{"compound": "cementite-type Pd3Si", "system": "p-type transport", "method": "r2SCAN + SOC", "remark": "The undoped crystal's own electrons and holes change the coefficient by 10 μV/K or more up to 10²¹ per cm³ at 300 K, up to 10²¹ at 600 K and up to 10²¹ at 900 K, and the second set's often at heavier doping and lower temperature too. Those values, of which some even have their sign reversed, hang on the overlap, and on giving electrons and holes the same relaxation time", "Seebeck coefficient (1e+18 cm⁻³ doping, 300 K) [μV K⁻¹]": -7, "Seebeck coefficient (1e+19 cm⁻³ doping, 300 K) [μV K⁻¹]": -7, "Seebeck coefficient (1e+20 cm⁻³ doping, 300 K) [μV K⁻¹]": -7, "Seebeck coefficient (1e+21 cm⁻³ doping, 300 K) [μV K⁻¹]": 5}
{"compound": "TlI-type tin(II) sulfide", "system": "p-type transport", "method": "HSE06 + SOC", "Seebeck coefficient (1e+18 cm⁻³ doping, 300 K) [μV K⁻¹]": 330, "Seebeck coefficient (1e+19 cm⁻³ doping, 300 K) [μV K⁻¹]": 155, "Seebeck coefficient (1e+20 cm⁻³ doping, 300 K) [μV K⁻¹]": 66}